tetragonal lanthanum scandium silicide La5Sc4Si4 [I4/m, no. 87] | r²SCAN | unit cell volume: 691.9 Å³ | number of atoms in the cell: 26
monoclinic thallium erbium selenide Tl3ErSe3 [P2_1/m, no. 11] | r²SCAN | cell volume V (14 atoms): 451.2 Å³
β1-Cu3Al | EAM (force field) | unit cell volume: 211.5 Å³ | number of formula units Z: 4 | volume per atom: 13.22 Å³
tetragonal cesium gold germanide CsAu2Ge2 [I4/mmm, no. 139] | GGA-PBE | conventional cell volume (Z = 2): 295.2 Å³
trigonal RbAg2SbS4 [P3_221, no. 154] | r2SCAN+rVV10 | cell volume: 630.0 Å³ | number of formula units Z: 3
tetragonal HfSiSe [P4/nmm, no. 129] | r2SCAN+rVV10 | cell volume V (Z = 2): 108.5 Å³
cubic intermetallic HfRuCoAl [F-43m, no. 216] | MACE-MPA-0 (machine-learned potential) | conventional cell volume: 233.2 Å³ | number of formula units Z: 4
tetragonal lithium copper indium sulfide LiCuIn2S4 [I-4, no. 82] | r2SCAN+rVV10 | cell volume (Z = 2): 345.8 Å³
hexagonal rubidium strontium arsenide RbSrAs [P6_3/mmc, no. 194] | r2SCAN+rVV10 | cell volume V: 185.9 Å³ | number of formula units Z: 2
tetragonal GaSbO4 [P-42_1m, no. 113] | r²SCAN | unit cell volume (12 atoms): 129.2 Å³
cubic intermetallic TaNi7 [Fm-3m, no. 225] | GGA-PBEsol | unit cell volume: 358.9 Å³ | number of atoms in the cell: 32
Tl2HgSiTe4 [C222] | r2SCAN+rVV10 | unit cell volume: 520.3 Å³ | number of atoms in the cell: 16
orthorhombic titanium nickel arsenide Ti4Ni2As3 [Amm2, no. 38] | r²SCAN | volume of the unit cell: 258.7 Å³ | number of formula units Z: 2
InSb-I | r²SCAN | cell volume: 281.9 Å³ | number of formula units Z: 4 | volume per atom: 35.23 Å³
monoclinic intermetallic Ag2In5 [C2/m, no. 12] | GGA-PBEsol | unit cell volume (Z = 2): 314.0 Å³
cubic calcium magnesium nitride Ca3MgN [Pm-3m, no. 221] | PET-MAD-S 1.6 (machine-learned potential) | conventional cell volume: 124.6 Å³ | number of formula units Z: 1
rhombohedral Ba2NI [R-3m, no. 166] | PET-OMAD-S (machine-learned potential) | unit-cell volume (hexagonal axes, 12 atoms): 368.7 Å³ | volume per atom: 30.72 Å³
hexagonal barium gallium niobium oxide Ba2GaNbO6 [P6_3/mmc, no. 194] | r²SCAN | volume of the conventional unit cell: 540.0 Å³ | number of formula units Z: 4
monoclinic Sn10SSeTe8 [C2/m, no. 12] | GGA-PBEsol | unit cell volume: 1189 Å³ | number of formula units Z: 2
orthorhombic Ge2ZrSiO6 [Pmm2, no. 25] | GGA-PBEsol | cell volume (Z = 1): 121.3 Å³
rhombohedral sodium copper chloride Na4CuCl5 [R3m, no. 160] | MACE-MPA-0 (machine-learned potential) | conventional cell volume (hexagonal axes): 848.8 Å³ | number of atoms in the cell: 30 | volume per atom: 28.29 Å³
Tm2S3 [Ia-3] | MS2 | volume of the conventional unit cell: 1929 Å³ | number of atoms in the cell: 80
ε1-Cu3Ge [Pmmn] | r²SCAN | cell volume V (8 atoms): 98.72 Å³
TiPtAg [P4/nmm] | GGA-PBEsol | unit cell volume (Z = 2): 95.33 Å³ | volume per atom: 15.89 Å³
HfBe2 [P6/mmm] | r2SCAN+rVV10 | unit cell volume (3 atoms): 38.97 Å³
trigonal Na6OPo2 [P-3m1, no. 164] | MS-B86bl | volume of the conventional unit cell (Z = 1): 232.3 Å³
CaBrF [F-43m] | r2SCAN+D3(BJ)-ATM | volume of the unit cell (12 atoms): 264.9 Å³
tetragonal intermetallic Zr2TiSn [P4/mmm, no. 123] | SCAN+rVV10 | cell volume V: 82.17 Å³ | number of formula units Z: 1 | volume per atom: 20.54 Å³
orthorhombic chromium iridium boride Cr2IrB2 [Immm, no. 71] | r²SCAN | unit cell volume (10 atoms): 105.7 Å³ | volume per atom: 10.57 Å³
tetragonal zirconium palladium antimonide Zr2PdSb3 [P-4m2, no. 115] | HISS | unit cell volume (6 atoms): 132.9 Å³ | volume per atom: 22.15 Å³
monoclinic beryllium aluminum vanadium oxide BeAl2VO6 [P2_1/c, no. 14] | r2SCAN+U | cell volume: 346.0 Å³ | number of atoms in the cell: 40
orthorhombic intermetallic Nb5Ag [Cmmm, no. 65] | GGA-PBEsol | unit cell volume (12 atoms): 208.4 Å³